{"formula": "TiNbIn", "sg": "No. 12", "xc": "r2SCAN", "Ti 3d partial density of states at the Fermi level per eV per Ti atom": 0.90, "Nb 4d partial density of states at the Fermi level per eV per Nb atom": 0.72, "In 5s partial density of states at the Fermi level per eV per In atom": 0.026, "In 5p partial density of states at the Fermi level per eV per In atom": 0.34}
{"formula": "Y2AuTe", "sg": "No. 63", "xc": "r²SCAN+rVV10", "Y 4d partial density of states at the Fermi level per eV per Y atom": 0.67, "Au 5d partial density of states at the Fermi level per eV per Au atom": 0.057, "Te 5s partial density of states at the Fermi level per eV per Te atom": 0.007, "Te 5p partial density of states at the Fermi level per eV per Te atom": 0.073}
{"formula": "NiPdRhS4", "sg": "No. 74", "xc": "r2SCAN", "Ni 3d partial density of states at the Fermi level per eV per Ni atom": 0.31, "Pd 4d partial density of states at the Fermi level per eV per Pd atom": 0.67, "Rh 4d partial density of states at the Fermi level per eV per Rh atom": 0.43, "S 3p partial density of states at the Fermi level per eV per S atom": 0.42}
{"formula": "ordered ScHf0.75Zr0.25", "sg": "No. 12", "xc": "r2SCAN", "Sc 3d partial density of states at the Fermi level per eV per Sc atom": 0.98, "Hf 5d partial density of states at the Fermi level per eV per Hf atom": 1.16, "Zr 4d partial density of states at the Fermi level per eV per Zr atom": 1.35}
{"formula": "NbCo8", "sg": "No. 139", "xc": "r2SCAN", "Nb 4d partial density of states at the Fermi level per eV per Nb atom": 0.77, "Co 3d partial density of states at the Fermi level per eV per Co atom": 0.76}
{"formula": "Ga2Hf5N3", "sg": "No. 166", "xc": "r2SCAN", "Ga 4s partial density of states at the Fermi level per eV per Ga atom": 0.013, "Ga 4p partial density of states at the Fermi level per eV per Ga atom": 0.14, "Hf 5d partial density of states at the Fermi level per eV per Hf atom": 0.47, "N 2p partial density of states at the Fermi level per eV per N atom": 0.065}
{"formula": "Ba3TiNb2O9", "sg": "P-3m1", "xc": "r²SCAN+U", "Ba 5d partial density of states at the Fermi level per eV per Ba atom": 0.036, "Ti 3d partial density of states at the Fermi level per eV per Ti atom": 1.00, "Nb 4d partial density of states at the Fermi level per eV per Nb atom": 0.90, "O 2p partial density of states at the Fermi level per eV per O atom": 0.040}
{"formula": "Mg2Ag5In5", "sg": "No. 47", "xc": "r2SCAN", "Ag 4d partial density of states at the Fermi level per eV per Ag atom": 0.048, "In 5s partial density of states at the Fermi level per eV per In atom": 0.11, "In 5p partial density of states at the Fermi level per eV per In atom": 0.39}
{"formula": "MgGa6Al", "sg": "P4/mmm", "xc": "r2SCAN", "Ga 4s partial density of states at the Fermi level per eV per Ga atom": 0.10, "Ga 4p partial density of states at the Fermi level per eV per Ga atom": 0.25, "Al 3p partial density of states at the Fermi level per eV per Al atom": 0.19}
{"formula": "Ta3Nb6Rh", "sg": "No. 11", "xc": "r2SCAN", "Ta 5d partial density of states at the Fermi level per eV per Ta atom": 0.81, "Nb 4d partial density of states at the Fermi level per eV per Nb atom": 0.83, "Rh 4d partial density of states at the Fermi level per eV per Rh atom": 0.39}
{"formula": "Y2NiSn4", "sg": "No. 38", "xc": "r2SCAN", "Y 4d partial density of states at the Fermi level per eV per Y atom": 0.50, "Ni 3d partial density of states at the Fermi level per eV per Ni atom": 0.41, "Sn 5s partial density of states at the Fermi level per eV per Sn atom": 0.041, "Sn 5p partial density of states at the Fermi level per eV per Sn atom": 0.23}
{"formula": "Y2VRu5Si2", "sg": "P4/mbm", "xc": "r2SCAN", "Y 4d partial density of states at the Fermi level per eV per Y atom": 0.19, "V 3d partial density of states at the Fermi level per eV per V atom": 0.29, "Ru 4d partial density of states at the Fermi level per eV per Ru atom": 0.31, "Si 3p partial density of states at the Fermi level per eV per Si atom": 0.18}
{"formula": "Y2ScCu2", "sg": "No. 127", "xc": "r2SCAN", "Y 4d partial density of states at the Fermi level per eV per Y atom": 1.09, "Sc 3d partial density of states at the Fermi level per eV per Sc atom": 1.35, "Cu 3d partial density of states at the Fermi level per eV per Cu atom": 0.072}
{"formula": "Sc5MgAg4", "sg": "No. 123", "xc": "r2SCAN", "Sc 3d partial density of states at the Fermi level per eV per Sc atom": 1.11, "Ag 4d partial density of states at the Fermi level per eV per Ag atom": 0.076}
{"formula": "Pd8Sn2Bi", "sg": "No. 71", "xc": "r2SCAN", "Pd 4d partial density of states at the Fermi level per eV per Pd atom": 0.26, "Sn 5s partial density of states at the Fermi level per eV per Sn atom": 0.076, "Sn 5p partial density of states at the Fermi level per eV per Sn atom": 0.35, "Bi 6s partial density of states at the Fermi level per eV per Bi atom": 0.068, "Bi 6p partial density of states at the Fermi level per eV per Bi atom": 0.63}
{"formula": "Ba3CaZn3", "sg": "No. 63", "xc": "r2SCAN", "Ba 5d partial density of states at the Fermi level per eV per Ba atom": 1.21, "Ca 3d partial density of states at the Fermi level per eV per Ca atom": 0.63, "Zn 3d partial density of states at the Fermi level per eV per Zn atom": 0.004}